| crystal | symmetry | theory | remark | result |
|---|---|---|---|---|
| WAlSi2 | P42/mnm | r²SCAN | - | unit cell volume (Z = 4) 281.3 Å³; volume per atom 17.58 Å³ |
| orthorhombic NaFe2O2N | Cmc21, #36 | r²SCAN | - | unit cell volume (Z = 4) 308.2 Å³ |
| rhombohedral CdIn4P4Se | R3m, #160 | r2SCAN+rVV10 | - | unit cell volume (hexagonal axes, Z = 3) 780.4 Å³; volume per atom 26.01 Å³ |
| TiSn2TaS8 | P2/m | r2SCAN+D3(BJ)-ATM | - | unit cell volume 262.2 Å³; number of formula units Z 1 |
| Ga4SbAs3 | P-43m | PBE+D3(BJ) | - | unit cell volume 197.0 Å³; number of formula units Z 1 |
| B2 caesium iodide | - | r²SCAN | - | unit cell volume 98.40 Å³; number of atoms in the cell 2 |
| CoRh2Pt | I-4m2 | HSE06 | doubtful | unit cell volume 111.6 Å³; number of formula units Z 2 |
| triclinic PdAu7In4 | P-1, #2 | r²SCAN | - | unit cell volume 239.6 Å³; number of formula units Z 1; volume per atom 19.97 Å³ |
| rhombohedral CaRuNi3O8 | R-3m, #166 | r²SCAN | - | unit cell volume (hexagonal axes, 39 atoms) 474.3 Å³ |
| tausonite (strontium titanium trioxide) | - | optB88-vdW | - | unit cell volume (Z = 1) 60.30 Å³ |
| AlIr | R-3m | PET-MAD-S 1.6 (machine-learned potential) | - | unit cell volume (hexagonal axes) 85.18 Å³; number of formula units Z 3 |
| InGaP2 | Pmn21 | PBE+D3(BJ) | - | unit cell volume (8 atoms) 183.4 Å³ |